Calculated properties

Compound & Symmetry & Functional & Result \\
\hline
orthorhombic Ga$_3$PAs$_2$ & Cmc2$_1$ & DFT-PBEsol & conventional cell volume 521.6 Å³; number of atoms in the cell 24 \\
orthorhombic Ta$_3$Nb$_3$C$_4$ & Amm2 & AM05 & cell volume V 235.2 Å³; number of atoms in the cell 20; volume per atom 11.76 Å³ \\
orthorhombic TiWCN & Pmn2$_1$ & DFT-PBEsol & cell volume V 79.73 Å³; number of formula units Z 2; volume per atom 9.966 Å³ \\
tetragonal Ti$_2$VO$_6$ & P4$_2$/mnm & r²SCAN+U & cell volume 184.3 Å³; number of atoms in the cell 18; volume per atom 10.24 Å³ \\
hexagonal InGaSeTe & P6$_3$mc & HSE06+D3 & volume of the unit cell 245.8 Å³; number of formula units Z 2 \\
monoclinic Pd$_2$GaS$_3$ & Cm & PET-MAD-S 1.6 (machine-learned potential) & cell volume V (24 atoms) 460.3 Å³ \\
Cu3Sn4 & R-3m & DFT (r2SCAN) & unit-cell volume (hexagonal axes, 21 atoms) 421.3 Å³; volume per atom 20.06 Å³ \\
3R-AgInO$_2$ & - & hybrid DFT (HSE06) & cell volume (hexagonal axes, 12 atoms) 177.6 Å³ \\